Task: estimate the r²SCAN shifted to the HSE06 gap result for U2Rb2O7 [P21/c, no. 14].
Answer: nb(589 nm) 1.93, RI at 589 nm (almost normal to the bc plane) 1.97 and principal refractive index at 589 nm (axis inclined 9° to c) 1.98

Task: estimate the r²SCAN+U shifted to the HSE06 gap result for Mn2O(PO4) [Pnma].
Answer: refractive index along the a axis at 589 nm 1.89, nb(589 nm) 2.19 and refractive index for 589 nm light polarised parallel to the c-axis 2.12

Task: estimate the r²SCAN+U shifted to the HSE06 gap result for RuCoLa2O8 [P-1, no. 2].
Answer: n (λ = 589 nm, E at 21° to a) 3.26, principal refractive index at 589 nm (axis inclined 18° to c) 3.47 and refractive index at 589 nm for light polarized at 24° to b 4.37

Task: estimate the r²SCAN shifted to the HSE06 gap result for RhFeCuS4 [P4122, no. 91].
Answer: no(589 nm) 3.80 and refractive index for 589 nm light polarised parallel to the c-axis 3.66

Task: estimate the r²SCAN+rVV10 shifted to the HSE06 gap result for BiBa2RbO [P4/mmm, no. 123].
Answer: no(589 nm) 3.20 and refractive index for 589 nm light polarised parallel to the c-axis 3.34

Task: estimate the r²SCAN+rVV10 shifted to the HSE06 gap result for VPbF7 [P-1, no. 2].
Answer: n (λ = 589 nm, E at 34° to a) 1.97, principal refractive index at 589 nm approximately along b* 1.99 and principal refractive index at 589 nm (axis inclined 21° to c) 2.01

Task: estimate the r²SCAN+rVV10 shifted to the HSE06 gap result for KPbLaBr6 [P-31c].
Answer: no(589 nm) 1.89 and refractive index for 589 nm light polarised parallel to the c-axis 1.84

Q: What does r²SCAN+rVV10 shifted to the HSE06 gap give for NiRb4As2 [R-3m, no. 166]?
A: The no(589 nm) is 1.70 and the refractive index for 589 nm light polarised parallel to the c-axis is 3.79.

Task: estimate the r²SCAN+U shifted to the HSE06 gap result for ZnFeO5As [P212121, no. 19].
Answer: refractive index along the a axis at 589 nm 2.02, nb(589 nm) 1.90 and refractive index for 589 nm light polarised parallel to the c-axis 1.95

Task: estimate the r²SCAN+rVV10 shifted to the HSE06 gap result for NH4AlF4 [P42/mbc, no. 135].
Answer: no(589 nm) 1.43 and refractive index for 589 nm light polarised parallel to the c-axis 1.41
In experiments on NH4AlF4 (phase not stated), the refractive index is 1.4 (at 589 nm).

Q: What does r²SCAN shifted to the HSE06 gap give for GdCsO2 [R-3m, no. 166]?
A: The no(589 nm) is 1.99 and the refractive index for 589 nm light polarised parallel to the c-axis is 1.93.

Q: What does r²SCAN shifted to the HSE06 gap + spin-orbit coupling give for Cs2PoBr4Cl2 [I4/mmm, no. 139]?
A: The no(589 nm) is 2.42 and the refractive index for 589 nm light polarised parallel to the c-axis is 2.13.

Q: What does r²SCAN+rVV10 shifted to the HSE06 gap give for HgRb4As2 [R-3m, no. 166]?
A: The no(589 nm) is 2.55 and the refractive index for 589 nm light polarised parallel to the c-axis is 3.66.

Q: What does r²SCAN+rVV10 shifted to the HSE06 gap give for Bi2YbCaCs2 [P-4m2, no. 115]?
A: The no(589 nm) is 2.65 and the refractive index for 589 nm light polarised parallel to the c-axis is 2.58.

Q: What does r²SCAN shifted to the HSE06 gap give for PdCaO3 [Cmcm, no. 63]?
A: The refractive index along the a axis at 589 nm is 2.96, the nb(589 nm) is 2.69 and the refractive index for 589 nm light polarised parallel to the c-axis is 2.99.

Q: What does r²SCAN+U shifted to the HSE06 gap give for UInSr2O6 [P21/c, no. 14]?
A: The principal refractive index at 589 nm (axis inclined 18° to c) is 1.98, the nb(589 nm) is 1.99 and the n (λ = 589 nm, E at 17° to a) is 2.00.